{"compound": "CaReO4Cl·2H2O", "space_group": "Cmcm, orthorhombic", "method": "r2SCAN", "ΔH_f [eV atom⁻¹]": -1.75}
{"compound": "Li4Cr3Sn2V3O16", "space_group": "P1, triclinic", "method": "r2SCAN+U", "ΔH_f [eV atom⁻¹]": -2.34}
{"compound": "Ni4In3Sn3", "space_group": "P2/c, monoclinic", "method": "PET-OMat-S (machine-learned potential)", "ΔH_f [eV atom⁻¹]": -0.13}
{"compound": "K2SrZn2Se3S", "space_group": "P1, triclinic", "system": "ordered P1 structure with 44% unlike-atom pairs", "method": "r2SCAN", "ΔH_f [eV atom⁻¹]": -1.40}
{"compound": "RbTl2AgBr4", "space_group": "Cmcm", "method": "r2SCAN+rVV10", "ΔH_f [eV atom⁻¹]": -1.05}
{"compound": "Mg2Ag5Zn5", "space_group": "C2/m, monoclinic", "method": "r2SCAN", "ΔH_f [eV atom⁻¹]": -0.08}
{"compound": "CrSn2O6", "space_group": "P4_2/mnm, tetragonal", "method": "r2SCAN+U+rVV10", "ΔH_f [eV atom⁻¹]": -1.96}
{"compound": "Fe3Ir3Ga2B", "space_group": "Fmm2", "method": "r2SCAN+rVV10", "ΔH_f [eV atom⁻¹]": -0.19}
{"compound": "HgCN2 (mercury(II) cyanamide)", "space_group": "R-3m, rhombohedral", "method": "PET-MAD-S 1.6 (machine-learned potential)", "ΔH_f [eV atom⁻¹]": 0.41, "measured": "HgCN2 (phase not stated): formation enthalpy = 0.715 eV/atom (298 K)"}
{"compound": "SnGeSe2", "space_group": "R-3m", "method": "r2SCAN", "ΔH_f [eV atom⁻¹]": -0.26}
{"compound": "TbYGeBr2", "space_group": "P3m1", "method": "r2SCAN+rVV10", "ΔH_f [eV atom⁻¹]": -1.70}
{"compound": "Y4SiBiSe2", "space_group": "P2/m, monoclinic", "method": "r2SCAN+rVV10", "ΔH_f [eV atom⁻¹]": -1.55}